{"formula": "orthorhombic lanthanum vanadite", "xc": "r²SCAN+U", "net magnetization [μB/atom]": 0.0}
{"formula": "Cu2OsTaO6 (copper osmium tantalum oxide)", "sg": "R-3, no. 148", "xc": "r²SCANh", "average volume per atom [A^3/atom]": 11}
{"formula": "olivine-type LiO4ScSi", "xc": "r²SCAN", "vibrational free energy F_vib at T = 50 K [meV/atom]": 83, "vibrational free energy F_vib at T = 100 K [meV/atom]": 82, "vibrational free energy F_vib at T = 200 K [meV/atom]": 77, "vibrational free energy F_vib at T = 298 K [meV/atom]": 64, "vibrational free energy F_vib at T = 600 K [meV/atom]": -6, "vibrational free energy F_vib at T = 1000 K [meV/atom]": -152}
{"formula": "Cu2O9PbSe3", "sg": "P-1, no. 2", "xc": "r²SCAN", "average volume per atom [A^3/atom]": 14}
{"formula": "BrCl6Rb2U", "sg": "P1, no. 1", "xc": "r²SCAN+U", "volume magnetization μ0M [T]": 0.028}
{"formula": "TlScS2 (thallium scandium sulfide)", "sg": "P6_3/mmc, no. 194", "case": "holes", "xc": "HSE06 with spin–orbit coupling", "900 K Seebeck coefficient when doped to 1e+18 carriers per cubic centimeter [uV/K]": 525, "900 K Seebeck coefficient when doped to 1e+19 carriers per cubic centimeter [uV/K]": 329, "900 K Seebeck coefficient when doped to 1e+20 carriers per cubic centimeter [uV/K]": 147}
{"formula": "LaCu4Zn2 intermetallic", "sg": "I4/mmm, no. 139", "xc": "PET-OMat-S (machine-learned potential)", "Hill-averaged shear modulus GH [GPa]": 32.48, "aggregate Young's modulus Y (VRH) [GPa]": 86.77, "stiffness matrix element C11 [GPa]": 143.8, "stiffness matrix element C12 [GPa]": 70.39, "stiffness matrix element C13 [GPa]": 52.24, "stiffness matrix element C33 [GPa]": 155.0}
{"formula": "Cu3In8GaSe14 (copper indium gallium selenide)", "sg": "P1, no. 1", "case": "temperature: 300", "xc": "r²SCAN", "phonon thermal conductivity along the c axis at 300 K from r2SCAN Boltzmann transport calculations [W/(m·K)]": 0.81}
{"formula": "TiTaRh6 intermetallic", "sg": "P4/mmm, no. 123", "xc": "r²SCAN", "N(EF) [per eV per atom]": 0.56}
{"formula": "C4H6N10", "sg": "P2_1/c, no. 14", "xc": "HSE", "theoretical band-gap energy [eV]": 2.3}
{"formula": "(110) P4SiSnZn2 surface", "sg": "I-4, no. 82", "case": "ZnSnP2 termination above P, from the bulk band edges", "xc": "r²SCAN", "surface electron affinity (EA) [eV]": 4.0}
{"formula": "cubic potassium bromide (100)/cubic yttrium platinum antimonide (100) heterojunction", "xc": "r²SCAN+rVV10 with HSE06 band edges", "hole barrier from the film into the substrate [eV]": -4.70, "electron barrier from the substrate into the film [eV]": 0.171}
{"formula": "TeSe2", "sg": "C2", "case": "sheet, 5 layers", "xc": "HSE06+D3", "cleaving energy [J m-2]": 0.2}
{"formula": "titanium monosilicide (001) covered by palladium(111)", "xc": "r²SCAN+rVV10", "interfacial distance [Å]": 1.44}
{"formula": "Cu2AgIn intermetallic", "sg": "Fm-3m, no. 225", "xc": "r²SCAN", "average QTAIM charge of Cu [e]": -0.05, "average QTAIM charge of Ag [e]": -0.24, "average QTAIM charge of In [e]": 0.34}
{"formula": "YCu2Al3 intermetallic", "sg": "P6/mmm, no. 191", "xc": "PET-OMAD-S (machine-learned potential)", "stiffness matrix element C44 [GPa]": 70.10, "VRH Poisson's ratio": 0.214, "longitudinal wave speed cL in a polycrystal [km s⁻¹]": 6.035, "S-wave velocity of the polycrystalline material [km s⁻¹]": 3.639, "Debye characteristic temperature from elastic data [K]": 472.9}